Formula & Space group & Theory & Remark & Result \\
\hline
V$_2$BeB$_3$ & P6$_3$/mmc & r²SCAN & - & magnetic moment 0.00 μB per formula unit \\
manganese molybdate & I4$_1$md & r²SCAN & - & net magnetic moment 5.00 μB/formula unit \\
SrGaSiH & P3m1 & r2SCAN+rVV10 & - & total spin moment 0.00 μB per formula unit \\
copper iron selenide & P$\bar{4}$2m & RPBE & in its own antiferromagnetic order & total magnetization 0.00 μB per formula unit \\
CoSnNi$_6$ & P4/mmm & WC & another spin order may be lower & magnetic moment per formula unit 3.95 μB \\
FeRh$_{11}$Bi$_{36}$ & P$\bar{3}$ & r2SCAN+rVV10 & the magnetic order is undecided & magnetic moment per formula unit 1.15 μB \\
Ba3SrTa2O9 & P321 & r²SCAN & - & net magnetic moment 0.00 μB per formula unit \\
Ca$_2$ZnAsN & Imma & HSE & - & total spin moment per formula unit 0.00 μB \\
MoTa$_2$VO$_8$ & Cm & GGA-PBE & another spin order may be lower & magnetic moment 3.00 μB per formula unit \\
VFe2Sn & Fm-3m & WC & not the ground state & magnetic moment 0.89 μB per formula unit \\
LaCo$_2$F$_7$ & P2$_1$/c & r2SCAN+U & - & net magnetic moment 0.00 μB per formula unit \\
Ti$_3$Cu$_2$Zn & P4/mmm & LDA & other calculations of this phase find no net moment & net moment per formula unit 1.09 μB \\
trigonal Sc2NaCs3Cl9 & P-3m1, #164 & r2SCAN+rVV10 & - & total spin moment 1.00 μB per formula unit \\
NdScGe & I4/mmm & v2-sregTM & - & magnetic moment per formula unit 3.98 μB \\
BaFeMo$_2$O$_8$ & C2/m & r2SCAN+U & - & net magnetic moment 4.00 μB per formula unit \\
Pt2Ni & I4/mmm & HSE & - & total spin moment 1.72 μB per formula unit \\